Computed values

intermetallic IrCu2Al (#139) by r2SCAN => resistivity times mean free path, ρλ (in the basal plane) 10.27 10⁻¹⁶ Ω m², resistivity times mean free path, ρλ (along c) 6.925 10⁻¹⁶ Ω m²